Crystal	Symmetry	Case	Method	Volume [Å³ per atom]
Pd3Pt6ScY2	C2/m, monoclinic	ε_biax = -1.5% in the (010) plane	PET-MAD-S 1.6 (machine-learned potential)	16.5
V2Ir2GeSi	Pm	-	r2SCAN meta-GGA	15.9
Br6Rb2Ru	Fm-3m, cubic	-	GGA-PBEsol	30.3
BiCuO4	Cmmm, orthorhombic	-	PET-OMat-S (machine-learned potential)	12.3